Computed values

Calculations on Ir3TeSe5 in Cm with r2SCAN meta-GGA yield a unit cell volume of 368.2 Å³ and a number of atoms in the cell of 18. With SevenNet-l3i5 (machine-learned potential), we obtain for orthorhombic diindium trisulfide in Imm2, orthorhombic a unit cell volume (Z = 2) of 279.4 Å³ and a volume per atom of 27.94 Å³. With MACE-MPA-0 (machine-learned potential), we obtain for tetragonal NaLaHf₂O₆ in I4̄2m, tetragonal a unit cell volume of 269.7 Å³ and a number of formula units Z of 2. With DFT (PBE), we obtain for orthorhombic BaLaCuSe₃ in Cmcm, orthorhombic a unit cell volume of 680.6 Å³ and a number of atoms in the cell of 24. Calculations on cubic Cs₂Po in Fm3̄m, cubic with r²SCAN+rVV10 yield a unit cell volume of 738.6 Å³ and a number of formula units Z of 4. Calculations on tetragonal Mg₃RhAg₂ in P4/mmm, tetragonal with r²SCAN+SOC yield a unit cell volume of 101.4 Å³ and a number of formula units Z of 1. With PET-OMAD-S (machine-learned potential), we obtain for AgAuI2 in P3m1 a unit cell volume of 132.1 Å³, a number of atoms in the cell of 4 and a volume per atom of 33.03 Å³. With WC, we obtain for TlBiTe2 in R-3m a unit cell volume (hexagonal axes, Z = 3) of 402.3 Å³. Calculations on tetragonal Rb₃CrF₆ in I4/mmm, tetragonal with LDA+U yield a unit cell volume (Z = 2) of 352.1 Å³. Calculations on ferrite (elemental iron) with EAM (force field) yield a unit cell volume of 23.54 Å³ and a number of atoms in the cell of 2. With r²SCAN+rVV10, we obtain for cubic rubidium hexabromostannate(IV) a unit cell volume (36 atoms) of 1187 Å³ and a volume per atom of 32.97 Å³. Calculations on ZrRu2Si in Fm-3m with DFT-LDA yield a unit cell volume (Z = 4) of 227.9 Å³. Calculations on tetragonal LaOCl in P4/nmm with PET-OMAD-S (machine-learned potential) yield a unit cell volume of 117.9 Å³ and a number of formula units Z of 2. Calculations on tetragonal MgPtNiZn in I4̄m2, tetragonal with DFT (PBEsol) yield a unit cell volume (8 atoms) of 108.4 Å³. With PET-MAD-S 1.6 (machine-learned potential), we obtain for Hf2TiGeC4 in P3m1 a unit cell volume (8 atoms) of 114.2 Å³. With GFN1-xTB (tight binding), we obtain for pyrite-type titanium(IV) oxide a unit cell volume (Z = 4) of 102.6 Å³.